Computed values

tetragonal PdDy2BaO5 (space group P4/mbm)
functional: r²SCAN
Fröhlich α (holes): 4.46
hole polaron binding energy: 239 meV
average energy of the polar longitudinal-optic modes: 50 meV

monoclinic SnSr5Se6 (space group C2/m)
functional: r2SCAN+rVV10 and r2SCAN
Fröhlich α (holes): 4.89
hole polaron binding energy: 108 meV
average energy of the polar longitudinal-optic modes: 20 meV